La5Ga2Sn2 (Cmce); DFT-r2SCAN; states at Fermi level with spin-orbit coupling: 0.64 per eV per atom